Computed values

r²SCAN gives Mo4Ag3O12 (space group No. 204) a conventional cell volume (Z = 2) of 456.1 Å³ and a volume per atom of 12.00 Å³.
r2SCANh gives olivine-type Mg2SiSe4 a unit-cell volume (28 atoms) of 653.2 Å³.
r²SCAN predicts that Sc3Fe2Ge4 (space group No. 2) has a volume of the conventional unit cell of 154.5 Å³, a number of formula units Z of 1 and a volume per atom of 17.17 Å³.
GGA-PBEsol gives SrPtIn (space group P213) a unit cell volume of 339.5 Å³, a number of formula units Z of 4 and a volume per atom of 28.29 Å³.
GGA-PBEsol gives LiAgScAlSe4 (space group No. 82) a unit cell volume of 395.9 Å³, a number of atoms in the cell of 16 and a volume per atom of 24.74 Å³.
MACE-MPA-0 (machine-learned potential) gives YBiAl2O6 (space group No. 155) a cell volume (hexagonal axes) of 325.2 Å³ and a number of atoms in the cell of 30.
r²SCAN predicts that Hf7TiO16 (space group No. 115) has a unit cell volume of 260.9 Å³ and a number of atoms in the cell of 24.
optB88-vdW gives Mg3BN3 (space group No. 123) a unit cell volume (Z = 1) of 76.99 Å³.
r2SCAN+D3 predicts that Ba3N (space group No. 193) has a conventional cell volume (8 atoms) of 358.2 Å³ and a volume per atom of 44.78 Å³.
GGA-PBE predicts that BaSrHf2O6 (space group No. 225) has a cell volume V of 582.2 Å³ and a number of formula units Z of 4.
B3LYP gives TiS3 (space group No. 11) (remark: it relaxed far from the starting structure) a unit cell volume (Z = 2) of 218.1 Å³ and a volume per atom of 27.26 Å³.
r2SCAN+rVV10 gives BaGe3Te4 (space group No. 166) a unit-cell volume (hexagonal axes, Z = 3) of 721.7 Å³.